Computed values

Crystal; Symmetry; Method; Result
antiperovskite Mn3NSn; -; SevenNet-l3i5 (machine-learned potential); unit cell volume (Z = 1) 58.35 Å³
LiO4PZn; I-4, No. 82; r²SCAN+rVV10; volume of the unit cell (14 atoms) 162.6 Å³
FeNb14W; P4/mmm, No. 123; r²SCAN; unit cell volume (Z = 1) 279.2 Å³
Al5GaP6; C2/m, No. 12; GGA-PBE; volume of the unit cell (24 atoms) 394.6 Å³
C2NP; P2221, No. 17; GGA-PBEsol; unit cell volume (Z = 2) 60.14 Å³
Al2GaP3; C222, No. 21; PET-MAD-S 1.6+D3(BJ) (machine-learned potential); unit cell volume (Z = 4) 483.6 Å³
2D layered perovskite Cs3I9Sb2; -; r²SCAN-L; "volume of the conventional unit cell 659.1 Å³; number of formula units Z 1; volume per atom 47.08 Å³"
Sb2F7; P21/m; r²SCAN+rVV10; unit-cell volume (36 atoms) 532.1 Å³
AlCu2Ru; Fm-3m, No. 225; r²SCAN; "volume of the conventional unit cell 202.4 Å³; number of formula units Z 4"
Mo4S7Te; R3m, No. 160; GFN1-xTB (tight binding); cell volume (hexagonal axes, 36 atoms) 673.0 Å³
B2 ScRu; Pm-3m; GGA-PBEsol; "unit cell volume 31.76 Å³; number of atoms in the cell 2; volume per atom 15.88 Å³"
Bi3Hg4K; P4/mmm, No. 123; r²SCAN; unit-cell volume (8 atoms) 260.9 Å³
Al4CuIr5; P4/mmm, No. 123; r²SCAN; "conventional cell volume 133.2 Å³; number of formula units Z 1; volume per atom 13.32 Å³"
BeCoMn2; P42/mnm, No. 136; r²SCAN; volume of the unit cell (16 atoms) 181.8 Å³
LuNSc2; R-3m, No. 166; GGA-PBEsol; "volume of the conventional unit cell (hexagonal axes) 220.1 Å³; number of formula units Z 3; volume per atom 18.34 Å³"
AlAsInSb; R3m, No. 160; GGA-PBEsol; "unit cell volume (hexagonal axes) 342.5 Å³; number of formula units Z 3; volume per atom 28.54 Å³"
HfZrSe4; Pc; SevenNet-0 (machine-learned potential); "volume of the conventional unit cell 283.5 Å³; number of formula units Z 2; volume per atom 23.62 Å³"
AlF7Hf; P21, No. 4; r²SCAN; unit cell volume (Z = 2) 208.6 Å³
Rh2TaZn; I4/mmm, No. 139; r²SCAN; "unit-cell volume 116.1 Å³; number of formula units Z 2; volume per atom 14.51 Å³"
LaO2; C2/m, No. 12; GGA-PBEsol; "unit cell volume (Z = 4) 180.8 Å³; volume per atom 15.07 Å³"
P2Ru2WZr; P21/m, No. 11; GGA-PBEsol; volume of the unit cell (Z = 2) 168.8 Å³
SrSnF6; R-3; LDA; cell volume (hexagonal axes, 24 atoms) 294.1 Å³
ClHSZr; R3m, No. 160; MACE-MPA-0+D3(BJ) (machine-learned potential); "volume of the conventional unit cell (hexagonal axes) 213.6 Å³; number of atoms in the cell 12; volume per atom 17.80 Å³"
Cr6GaPb; Pm-3; MACE-MPA-0 (machine-learned potential); unit cell volume (8 atoms) 107.7 Å³